Computed values

We ran PBEsol, Reuss's bound at 300 K on tetragonal Cr2TeO6 (#136) and found that its bulk modulus in the Reuss approximation at room temperature calculated with the PBEsol functional is 205.3 GPa.